Simulation summary

According to r²SCAN, Zr2NiIn5 in P42/mnm has a bulk elastic modulus of 91 GPa.
According to r²SCAN, tetragonal V2MoRh3 in P4/mmm has a 400–700 nm absorption cross section per volume of a sphere in water in the small-particle limit of 7.3 μm²/μm³ and a 700–1350 nm absorption cross section per volume of a sphere in water in the small-particle limit of 3.4 μm²/μm³.